Computed values

PBEsol+DMFT predicts that the (101) Y3Rh2Ag surface in P4/mmm, no. 123 (9.7 Å film) has a Sommerfeld constant of 12.378 mJ/(mol K²). r2SCAN meta-GGA gives TiIr2Ga2 in Pmmn, no. 59 a formation energy relative to the convex hull of 72 meV/atom, a cohesive energy (E_coh) of 5.61 eV/atom, a D(EF) of 0.42 per eV per atom, an unrenormalized Sommerfeld coefficient γ0 of 5.00 mJ/(mol K²), a density of 11.85 g/cm³ and a formation energy E_f calculated with spin–orbit coupling (SOC) of -0.674 eV/atom. r2SCAN meta-GGA predicts that YCu6Al6 in Immm has a formation energy relative to the convex hull of 4 meV/atom, a cohesive energy (E_coh) of 4.16 eV/atom, a D(EF) of 0.23 per eV per atom, an unrenormalized Sommerfeld coefficient γ0 of 7.0 mJ/(mol K²) and a density of 5.66 g/cm³. PET-MAD, harmonic, on a structure that the potential relaxed and DFT didn't gives NiGa2Sb3 in P3m1, no. 156 a MLIP ratio of the top to the bottom of the first phonon gap (1 if gapless) of 1.04, a MLIP zero-point energy E_ZPE of 26.4 meV/atom and a vibrational entropy at 298 K from a machine-learning potential of 231.6 J/(mol K).